First-principles data

Within PBEsol+DMFT, Nb2Ge3 (space group I4/mmm) is found to have an electronic heat capacity coefficient γ of 6.085 mJ/(mol K²).
Sc2PdGa9 (space group P4/mmm) was studied in r2SCAN, where its energy above hull equals 76 meV/atom, its cohesive energy equals 3.52 eV/atom, its states at Fermi level equals 0.29 per eV per atom, its unenhanced Sommerfeld coefficient equals 8.2 mJ/(mol K²) and its density equals 6.89 g/cm³.
Within PBEsol+DMFT, RuCo3Ag (space group R3m) (at 8 GPa) is found to have an electronic heat capacity coefficient γ of 49.195 mJ/(mol K²).
Within r2SCAN, Mg5InAl (space group P4/mmm) is found to have an energy above hull of 96 meV/atom, a cohesive energy of 2.05 eV/atom, a states at Fermi level of 0.32 per eV per atom, an unenhanced Sommerfeld coefficient of 5.32 mJ/(mol K²) and a density of 2.69 g/cm³.
Within r2SCAN+rVV10, GeTeSe (space group Immm) is found to have a vibrational entropy (50 K) of 25.2 J/(mol K), a vibrational entropy (100 K) of 55.5 J/(mol K), a vibrational entropy (200 K) of 98.7 J/(mol K), a vibrational entropy (298 K) of 126.6 J/(mol K), a vibrational entropy (600 K) of 177.6 J/(mol K) and a vibrational entropy (1000 K) of 215.4 J/(mol K).
Ba2Nb5O9 (space group P4/mmm) (+1.5% biaxial strain in the (100) plane) was studied in PBEsol+DMFT, where its electronic heat capacity coefficient γ equals 9.18 mJ/(mol K²).
NaV2O4 (space group Pmmn) was studied in r2SCAN, quasi-harmonic to first order, at constant pressure, with the electrons' part, if any, where its heat capacity at constant pressure at 300 K by r2SCAN equals 141.4 J/(mol K).
Within r2SCAN, harmonic, at constant volume, YBe2 (space group Fd-3m) is found to have a harmonic heat capacity at 298 K by r2SCAN of 63.6 J/(mol K).